r2SCAN+D3(BJ)-ATM predicts that an yttrium atom occupying a barium lattice site in BaC2 (space group C2/c, no. 15) (site fraction 1/8) has a calculated widest gap near the Fermi level of 2.245 eV and a calculated gap between filled and empty levels of 0.000 eV.
HSE06+SOC predicts that AsBaCaMgP (space group Cmc21, no. 36) has a undoped conductivity over relaxation time (600 K) of 1.4e-05 ×10¹⁸ per Ω m s and a undoped conductivity over relaxation time (900 K) of 0.0017 ×10¹⁸ per Ω m s.
r2SCAN+U predicts that Li2PbUBr8 (space group P-1) has a hole mass (at 7° from c) of 1.1 m_e, a hole mass (at 19° from a) of 3.6 m_e and a hole mass (at 17° from the normal to the ac plane) of 5.9 m_e.
r2SCAN meta-GGA gives MoNb3W2 (space group Imma, no. 74) a formation energy of -0.07 eV per atom.
GGA-PBEsol predicts that Ru2Ta (space group P-6m2, no. 187) has a resistivity at 300 K of 31.7 μΩ cm.
r2SCAN+rVV10 predicts that C24H24MnN6O8S2 (space group P-1, no. 2) has an electrons per atom (filled shells, N 2p) of 3.4, a band centre from the valence band top (filled shells, N 2p) of -5.57 eV, an electrons per atom (filled shells, H 1s) of 0.6, a band centre from the valence band top (filled shells, H 1s) of -7.08 eV, an electrons per atom (filled shells, Mn 3d) of 5.2 and a band centre from the valence band top (filled shells, Mn 3d) of -2.06 eV.
PET-OMAD-S (machine-learned potential) predicts that As5Ga7P2 (space group R3m, no. 160) has a lowest optical phonon at the zone centre (negative if imaginary) of 32.84 cm⁻¹, a mean lattice thermal conductivity at 300 K of 24.74 W/(m K), a lattice thermal conductivity across the c axis at 300 K of 26.72 W/(m K), a lattice thermal conductivity along the c axis at 300 K of 20.78 W/(m K) and a mean lattice thermal conductivity at 300 K with a single isotope of each element of 25.14 W/(m K).
HSE06 hybrid DFT predicts that AsISrZn (space group R-3m, no. 166) has a calculated band gap of 1.22 eV.
r2SCAN meta-GGA predicts that AuLa2Pd (space group Amm2, no. 38) has a mean Bader basin volume (La) of 23.7 Å³, a mean Bader basin volume (Pd) of 28.8 Å³ and a mean Bader basin volume (Au) of 30.8 Å³.
r2SCAN+rVV10 gives a two-dimensional structure of CoTe (space group P4/nmm, no. 129) (4-layer slab) a cleavage energy of 0.58 J/m².
MACE-MPA-0 (machine-learned potential) predicts that the CoGa2Zr(001) surface (space group Cmcm, no. 63) (9.5 Å slab) has a surface energy of 1.85 J/m².
r2SCAN meta-GGA predicts that Ag5Pd (space group Cmmm, no. 65) (+2.4% (100) biaxial strain, out-of-plane dimension fixed) has a mean distance to the nearest neighbour of 2.892 Å, a shortest distance from Pd to its first shell of neighbours of 2.896 Å and a longest distance from Pd to its first shell of neighbours of 2.921 Å.
r2SCAN+U+rVV10 predicts that FMn5O9 (space group P1, no. 1) (600 K) has a frequency below which heat is carried (50%) of 96 cm-1 and a frequency below which heat is carried (90%) of 243 cm-1.
HSE06 hybrid DFT gives Cu5Mo (space group P4/mmm, no. 123) a density of states within about 0.2 eV of the Fermi level of 0.401 states/eV per atom.
r2SCAN meta-GGA predicts that Ag3Ga (space group Imm2, no. 44) has a resistivity times mean free path along worst axis of 12.4 ×10⁻¹⁶ Ω m².
HSE06 hybrid DFT gives Ti2W (space group I4/mmm, no. 139) ((001) in-plane biaxial strain of -3%) a lowest optical phonon at the zone centre (negative if imaginary) of 192.8 cm⁻¹.
r2SCAN meta-GGA gives Ca2In2Mg3 (space group C2/m, no. 12) a unscreened plasma energy of free electrons of 4.23 eV, a least unscreened plasma energy over polarisations of 2.64 eV, a lowest plasmon of 10.72 eV, a plasmonic quality −ε1/ε2 at 633 nm of 0.63, a sunlight absorbed by an opaque piece of 33 % and a daylight through a 10 nm film of 28 %.
r2SCAN meta-GGA predicts that Ga3Ni2RhTi3 (space group P-62m, no. 189) has a magnetisation of 0.14 T and a spin polarisation at Fermi level of 35 %.
PBEsol+DMFT predicts that MoO4W (space group Cmmm, no. 65) (uniaxial strain ∥ [001]: -0.75%) has a largest lasting moment of a d shell in the paramagnet of 0.204 μB, a largest instantaneous moment of a d shell of 1.678 μB and a mass enhancement of the quasiparticles of 1.167.
Meep, on r2SCAN with the gap of HSE06 gives CuAlBr4 (space group P-42c) a wire-grid extinction ratio at 193 nm of 6.9 dB and a wire-grid transmittance at 193 nm of 65 %.
r2SCAN meta-GGA gives Mg15GaTe16 (space group C2/m) a net magnetic moment of 0.00 μB per atom.
r2SCAN+rVV10 predicts that CsGa2Bi2 (space group I4/mmm) has a field gradient Vzz (Cs) of -1.96 ×10²¹ V/m², a field gradient's asymmetry (Cs) of 0.00, a quadrupole coupling size (Cs) of 0.162 MHz, a highest NQR line (Cs) of 0.035 MHz, a field gradient Vzz (Ga) of -2.07 ×10²¹ V/m² and a field gradient's asymmetry (Ga) of 0.00.
r2SCAN meta-GGA gives the 193Ir Mössbauer spectrum of MgIr3Ga2 (space group P4/mmm) a mean isomer shift against Ir metal of -0.94 mm/s.
r2SCAN meta-GGA gives Hf3TaV8 (space group P3m1, no. 156) a nearest neighbours (V–V) of 2.51 Å, a nearest neighbours (Hf–V) of 2.92 Å and a nearest neighbours (Ta–V) of 2.94 Å.